{"formula": "Ta2Zn3O8", "sg": "C2/c", "xc": "r2SCAN, quasi-harmonic to first order, at constant pressure, with the electrons' part, if any", "CP (r²SCAN, T = 300 K) [J/(mol K)]": 254}
{"formula": "Zn2TiO4", "sg": "P4322", "xc": "r2SCAN, quasi-harmonic to first order, at constant pressure, with the electrons' part, if any", "CP (r²SCAN, T = 300 K) [J/(mol K)]": 139.3, "experiment": "Zn2TiO4 (Fd-3m): heat capacity = 137.3 J/(mol K) (298.15 K)"}
{"formula": "Cu3As", "sg": "Pmmn", "xc": "r2SCAN, quasi-harmonic to first order, at constant pressure, with the electrons' part, if any", "CP (r²SCAN, T = 300 K) [J/(mol K)]": 102.8, "experiment": "Cu3As (phase not stated): heat capacity = 93.1 J/(mol K) (298 K)"}
{"formula": "Al4Fe3Mn2", "sg": "I4/mmm", "xc": "r2SCAN, quasi-harmonic to first order, at constant pressure, with the electrons' part, if any", "CP (r²SCAN, T = 300 K) [J/(mol K)]": 206.1}
{"formula": "Nb3HfO6", "sg": "R-3", "xc": "r2SCAN, quasi-harmonic to first order, at constant pressure, with the electrons' part, if any", "CP (r²SCAN, T = 300 K) [J/(mol K)]": 193}
{"formula": "TiPtO4", "sg": "I41md", "xc": "r2SCAN, quasi-harmonic to first order, at constant pressure, with the electrons' part, if any", "CP (r²SCAN, T = 300 K) [J/(mol K)]": 109.8}
{"formula": "C15 Ni2Ca", "sg": "Fd-3m", "xc": "r2SCAN, quasi-harmonic to first order, at constant pressure, with the electrons' part, if any", "CP (r²SCAN, T = 300 K) [J/(mol K)]": 73.8}
{"formula": "ZnMg2Te3", "sg": "Cc", "xc": "r2SCAN, quasi-harmonic to first order, at constant pressure, with the electrons' part, if any", "CP (r²SCAN, T = 300 K) [J/(mol K)]": 142.8}